r²SCAN+rVV10 predicts that C26H16N6 (space group P-1) has an elastic modulus c45 of 0.0 GPa, an elastic modulus c46 of -5.1 GPa and an elastic modulus c56 of -1.8 GPa. r²SCAN predicts that Ca₃LaSn₁₂ (space group P4/mmm) has an elastic modulus c11 of 81.4 GPa, an elastic modulus c12 of 38.0 GPa, an elastic modulus c13 of 36.9 GPa, an elastic modulus c33 of 80.8 GPa, an elastic modulus c44 of 31.5 GPa and an elastic modulus c66 of 31.6 GPa. r²SCAN gives AgWO4 (space group P2/c) (remark: elastically unstable) an elastic modulus c11 of 146 GPa, an elastic modulus c12 of 74.2 GPa, an elastic modulus c13 of 100 GPa, an elastic modulus c22 of 120 GPa, an elastic modulus c23 of 74.5 GPa and an elastic modulus c33 of 259 GPa. r²SCAN gives RhTi₃Te₆ (space group R3̄) an elastic modulus c11 of 104 GPa, an elastic modulus c12 of 29.7 GPa, an elastic modulus c13 of 39.1 GPa, an elastic modulus c33 of 97.1 GPa, an elastic modulus c44 of 48.4 GPa and an elastic modulus c14 of -1.0 GPa. r²SCAN+rVV10 predicts that C24H32CuN8O4S2 (space group P-1) has an elastic modulus c11 of 28.3 GPa, an elastic modulus c12 of 8.9 GPa, an elastic modulus c13 of 10.1 GPa, an elastic modulus c22 of 28.6 GPa, an elastic modulus c23 of 13.0 GPa and an elastic modulus c33 of 26.7 GPa. r²SCAN gives ZrPS (space group Immm) an elastic modulus c11 of 187 GPa, an elastic modulus c12 of 51.4 GPa, an elastic modulus c13 of 68.5 GPa, an elastic modulus c22 of 328 GPa, an elastic modulus c23 of 71.6 GPa and an elastic modulus c33 of 210 GPa. r²SCAN gives Cu2InSeS2 (space group Cc) an elastic modulus c46 of -8.6 GPa. r²SCAN gives Mo₂Ni₆P₃ (space group Pmmn) an elastic modulus c11 of 303 GPa, an elastic modulus c12 of 204 GPa, an elastic modulus c13 of 206 GPa, an elastic modulus c22 of 343 GPa, an elastic modulus c23 of 169 GPa and an elastic modulus c33 of 350 GPa.